Computed values

formula  space group  case  theory  remark  result
orthorhombic Br<sub>3</sub>CaCs<sub>2</sub>I  Immm  -  r2SCAN+rVV10  -  5p-projected electron count per Cs site in the occupied bands 6.0; centre of gravity of the occupied Cs 5p states with respect to the top of the valence band -6.79 eV; 5p-projected electron count per I site in the occupied bands 5.7; centre of gravity of the occupied I 5p states with respect to the top of the valence band -0.93 eV; 4p-projected electron count per Br site in the occupied bands 5.8; centre of gravity of the occupied Br 4p states with respect to the top of the valence band -0.84 eV
Co<sub>62</sub>Fe<sub>19</sub>Si<sub>5</sub>B<sub>14</sub> glass (at.%)  -  -  DFT-r2SCAN  a learned potential made the glass  density (d) 8.042 g/cc; mean coordination 12.305; bond length averaged over all bonds 2.452 Å; energy of formation -0.004 eV per atom
trigonal Pt<sub>3</sub>SSe<sub>3</sub>Te<sub>2</sub>  P3m1  -  BEEF-vdW  -  atomic volume 24.1 Å3/atom
tetragonal CaCo<sub>2</sub>GaSi  I4mm  -  DFT-HSE06  -  minimum optical phonon frequency ω<sub>min</sub> at the Γ point (imaginary modes negative) 175.3 1/cm
crocoite (CrO<sub>4</sub>Pb)  -  -  Boltzmann equation in r2SCAN  -  mean fractional phonon linewidth at room temperature from r²SCAN Boltzmann transport calculations 9.33 %
MgNb2O6  Pbcn  O migration by the vacancy mechanism, charge: -2, path: the easiest  r2SCAN on a learned potential's paths  -  activation energy for migration 1.05 eV
triclinic CdCl<sub>6</sub>  P-1  -  DFT-HSE06  -  calculated E<sub>g</sub> (direct) 3.82 eV; bandgap calculated with spin–orbit coupling (SOC) 3.77 eV
orthorhombic As<sub>2</sub>Ra<sub>2</sub>Zn  Ibam  -  r2SCAN+rVV10  -  ΔE<sub>hull</sub> 0.0 meV/atom; E<sub>coh</sub> 3.28 eV per atom; theoretical density 6.85 g/cc; E<sub>form</sub> (SOC) -1.052 eV per atom
Pd<sub>3</sub>S(001)/CoSi<sub>2</sub>(110) junction  -  -  r2SCAN+rVV10  -  W<sub>sep</sub> 3.04 J/m2; shortest distance across the interface 2.34 Å
Ce2Hf2O5Se2  I4/mmm  -  DFT-r2SCAN  -  ΔE<sub>hull</sub> 21 meV/atom; E<sub>coh</sub> 6.95 eV per atom; theoretical density 7.22 g/cc; E<sub>form</sub> (SOC) -3.316 eV per atom
orthorhombic MgO<sub>6</sub>PdPt<sub>2</sub>  Cmmm  Fe<sub>Mg</sub>, in equilibrium with the host's decomposition products  r2SCAN with HSE06 band edges  -  formation energy at the VBM for charge state 0 1.14 eV; formation energy at the VBM for charge state -2 6.12 eV
tetragonal BiInO<sub>6</sub>Pb  P4<sub>2</sub>nm  -  DFT-r2SCAN  -  first-neighbor distance r(Bi–O) 2.11 Å; first-neighbor distance r(In–O) 2.15 Å; first-neighbor distance r(Pb–O) 2.16 Å